ordered Mg0.5Cd0.5O in R3m (under 4 GPa pressure) was studied in r²SCAN, where its lowest zone-center optical phonon frequency (negative if imaginary) equals 78.96 cm^-1.

Within r2SCAN with HSE06 band edges, the Ta5Si3/CdSe(0001) metal-semiconductor junction (remark: this method failed its lab check) is found to have an n-type SBH of -0.43 eV and a p-type SBH of 1.84 eV.

Mo2RhPd in P4/mmm was studied in r²SCAN, where its bare Drude plasma energy equals 6.26 eV, its minimum principal-axis bare plasma energy ħω_p,min equals 5.04 eV, its position of the lowest plasmon resonance equals 9.96 eV, its −Re(ε)/Im(ε) at a wavelength of 633 nm equals 0.19, its absorptance averaged over the solar spectrum in the opaque limit equals 31 % and its fraction of daylight transmitted by a 10-nm-thick film equals 10 %.

Within r2SCAN+U, RbCr3O8 in C2/m is found to have a convex hull distance ΔE_hull of 0.0 meV per atom and a density of 3.28 g cm⁻³.

Ag2CdSiSSe3 in Cm (+2% biaxial strain in the (001) plane, other dimensions held) was studied in HSE12, where its lowest zone-center optical phonon frequency (negative if imaginary) equals 40.07 cm^-1.

BiVO3F in P21/c was studied in r2SCAN+U, where its single-crystal elastic constant C46 equals 0.4 GPa.

TiTaMoAl intermetallic in F-43m was studied in AM05 (remark: doubtful), where its ⟨v_F⟩ equals 2.291 10⁵ m/s.

Within HSE, cesium sodium cadmium arsenide (Cs2NaCdAs2) in Ibam is found to have a calculated VBM–CBM gap of 0.00 eV.

Within r²SCAN, SrScB12 in P4/mmm is found to have a plasma frequency ω_p of 3.03 eV, an rms Fermi velocity ⟨v_F²⟩^(1/2) of 5.99 ×10⁵ m/s, a ρλ of 32.4 ×10⁻¹⁶ Ω m², a minimum plasma frequency of 2.31 eV, a max. plasma freq. of 3.34 eV and a ρ × λ (best axis) of 26.8 ×10⁻¹⁶ Ω m².

Within r2SCAN+rVV10, C14H14Br2O2Se in P-1 is found to have a conduction-band effective mass along the [101] axis of 2.1 mₑ and a m_e* (24° from [10−1]) of 19 mₑ.

calcium iridium zinc silicide (Ca2Ir4ZnSi3) in P-4m2 was studied in r²SCAN, where its mean Bader charge on calcium atoms equals 1.44 e, its mean Bader charge on iridium atoms equals -1.66 e, its mean Bader charge on zinc atoms equals 0.40 e and its mean Bader charge on silicon atoms equals 1.12 e.

Within HSE, NaLiBa2Br6 in P21/c is found to have a calculated VBM–CBM gap of 5.87 eV.

PdZn5 intermetallic in Pmmn was studied in r²SCAN, where its DOS at the Fermi level equals 0.23 per eV per atom.

Within r²SCAN, Sr2Pd3ZnGa4 intermetallic in P-4m2 is found to have a bulk modulus B_0 of 80 GPa.

Within r2SCAN+U+rVV10, potassium cobalt scandium chloride (KCoScCl6) in C2 is found to have a ⟨V_Bader⟩(K) of 21.6 Å^3, a ⟨V_Bader⟩(Co) of 10.6 Å^3, a ⟨V_Bader⟩(Sc) of 9.6 Å^3 and a ⟨V_Bader⟩(Cl) of 32.0 Å^3.

potassium manganese sulfide (K6MnS4) in P63mc was studied in HSE, where its calculated minimum direct band gap equals 2.80 eV.

Within r2SCAN+rVV10, Y8CTe3S3 in R-3m is found to have a plasma frequency ω_p of 2.52 eV, an rms Fermi velocity ⟨v_F²⟩^(1/2) of 3.59 ×10⁵ m/s, a ρλ of 29.9 ×10⁻¹⁶ Ω m², a minimum plasma frequency of 1.31 eV, a max. plasma freq. of 2.95 eV and a ρ × λ (best axis) of 22.2 ×10⁻¹⁶ Ω m².

Within r²SCAN, LaFe5P3 in Cmcm is found to have a net magnetization of 1.12 T and a spin polarization ratio at the Fermi level of -17 %.

Within HSE, yttrium indium selenide (YInSe3) in R3m is found to have a calculated VBM–CBM gap of 1.46 eV.

Within r²SCAN, YBi(PO4)2 in I-4m2 is found to have a single-crystal elastic constant C11 of 241 GPa, a single-crystal elastic constant C12 of 35.0 GPa, a single-crystal elastic constant C13 of 97.5 GPa, a single-crystal elastic constant C33 of 357 GPa, a single-crystal elastic constant C44 of 54.5 GPa and a single-crystal elastic constant C66 of 10.9 GPa.

titanium gallium carbide (Ti3GaC) in Pm-3m was studied in r²SCAN, where its E_form equals -0.70 eV atom⁻¹.

The (001) surface plane of LuVO3 perovskite (slab thickness = 5.1 Å) was studied in rMS-RPBEl, where its surface EA equals 3.04 eV.

the TmMg(111) [Pm-3m]/FeSn2(110) [I4/mcm] interface was studied in r2SCAN+rVV10, where its work of separation per unit area equals 2.94 J/m^2, its smallest cross-interface atomic separation equals 2.90 Å and its work function difference (TmMg minus FeSn2) equals -1.56 eV.

Mg3Rh2Ga4 intermetallic in C2/m was studied in r²SCAN, where its ε_2 at 3 eV excluding the intraband (Drude) term equals 12 and its ε_2 at 5 eV excluding the intraband (Drude) term equals 8.1.

the PbSe(100) [Fm-3m]/B4C(010) [Cm] interface was studied in r2SCAN+rVV10, where its smallest cross-interface atomic separation equals 2.01 Å.

Nb5Fe intermetallic in Cmmm was studied in r²SCAN, where its fractional change in magnetic moment per fractional change in volume equals 2.96 and its bulk modulus B equals 164 GPa.

Within EAM (force field), TaPt7 in C2/m is found to have a volume per atom of 15.4 Å³ per atom.

Within HSE06+SOC, electrons in CaSnF6 in Fm-3m is found to have a 600 K Seebeck coefficient when doped to 1e+18 carriers per cubic centimeter of -539 μV/K, a 600 K Seebeck coefficient when doped to 1e+19 carriers per cubic centimeter of -342 μV/K, a 600 K Seebeck coefficient when doped to 1e+20 carriers per cubic centimeter of -159 μV/K and a 600 K Seebeck coefficient when doped to 1e+21 carriers per cubic centimeter of -44 μV/K.

Within r²SCAN, hole self-trapping in double perovskite Ba2ScTaO6 is found to have a trapping energy E_trap of 0.33 eV, an energy level above the valence band maximum of 1.26 eV, a lattice deformation energy of 0.93 eV and a barrier height for site-to-site hopping of 0.10 eV.

Within r²SCAN, MnNi2Al3 intermetallic in P4/mmm (remark: the magnetic order is undecided) is found to have a maximum local magnetic moment of 3.11 μB, a net magnetization of 0.46 T, an unsigned degree of spin polarisation at E_F of 1 % and an energy gain of the FM state over the most stable alternative spin configuration of 2 meV per magnetic atom.

Within DFT-LDA, SrNi2Cd intermetallic in R-3m is found to have a lowest zone-center optical phonon frequency (negative if imaginary) of 68.29 cm^-1.

Neutral V_Rh (5-fold site) in Sr2Rh3PtGa4 intermetallic in P-4m2 (30-atom supercell, elemental reference states) was studied in rev-vdW-DF2 (remark: doubtful: it includes the strain energy of another functional's geometry), where its ΔE_f equals 1.27 eV.